First-principles data

* orthorhombic Li2Nd2Ge3 [Cmcm]: r2SCAN meta-GGA states at the Fermi level per eV per atom of its element (Nd 5d) 0.31, states at the Fermi level per eV per atom of its element (Ge 4s) 0.008, states at the Fermi level per eV per atom of its element (Ge 4p) 0.15
* tetragonal Ni4ZnGa3 [P4/mmm]: r2SCAN meta-GGA states at the Fermi level per eV per atom of its element (Ni 3d) 0.59, states at the Fermi level per eV per atom of its element (Zn 3d) 0.013, states at the Fermi level per eV per atom of its element (Ga 4s) 0.052, states at the Fermi level per eV per atom of its element (Ga 4p) 0.29
* Y2CoRuGa [Imm2]: r2SCAN meta-GGA states at the Fermi level per eV per atom of its element (Y 4d) 0.56, states at the Fermi level per eV per atom of its element (Co 3d) 0.61, states at the Fermi level per eV per atom of its element (Ru 4d) 0.55, states at the Fermi level per eV per atom of its element (Ga 4s) 0.036, states at the Fermi level per eV per atom of its element (Ga 4p) 0.49
* PdAu4Zn [C2/m]: r2SCAN meta-GGA states at the Fermi level per eV per atom of its element (Pd 4d) 0.33, states at the Fermi level per eV per atom of its element (Au 5d) 0.093, states at the Fermi level per eV per atom of its element (Zn 3d) 0.005
* Fe8Sn2B3 [Pmmn]: r2SCAN meta-GGA states at the Fermi level per eV per atom of its element (Fe 3d) 0.64, states at the Fermi level per eV per atom of its element (Sn 5s) 0.037, states at the Fermi level per eV per atom of its element (Sn 5p) 0.20, states at the Fermi level per eV per atom of its element (B 2p) 0.13
* tetragonal LaPdBN [P4/nmm]: r2SCAN meta-GGA states at the Fermi level per eV per atom of its element (La 5d) 0.57, states at the Fermi level per eV per atom of its element (La 4f) 0.10, states at the Fermi level per eV per atom of its element (Pd 4d) 0.27, states at the Fermi level per eV per atom of its element (B 2p) 0.32, states at the Fermi level per eV per atom of its element (N 2p) 0.11
* tetragonal MoPt9In2 [P4/mmm]: r2SCAN meta-GGA states at the Fermi level per eV per atom of its element (Mo 4d) 0.83, states at the Fermi level per eV per atom of its element (Pt 5d) 0.44, states at the Fermi level per eV per atom of its element (In 5s) 0.031, states at the Fermi level per eV per atom of its element (In 5p) 0.092
* tetragonal Li2Au5Cd [I4/mmm]: r2SCAN meta-GGA states at the Fermi level per eV per atom of its element (Au 5d) 0.099, states at the Fermi level per eV per atom of its element (Cd 4d) 0.009